{"compound": "Co2NiPd6", "space_group": "Fmmm", "method": "r²SCAN", "elastic modulus c11 [GPa]": 224, "elastic modulus c12 [GPa]": 144, "elastic modulus c13 [GPa]": 151, "elastic modulus c22 [GPa]": 230, "elastic modulus c23 [GPa]": 143, "elastic modulus c33 [GPa]": 233}
{"compound": "Mo2Co5Rh", "space_group": "Amm2", "method": "r²SCAN", "elastic modulus c11 [GPa]": 427, "elastic modulus c12 [GPa]": 129, "elastic modulus c13 [GPa]": 121, "elastic modulus c22 [GPa]": 370, "elastic modulus c23 [GPa]": 184, "elastic modulus c33 [GPa]": 437}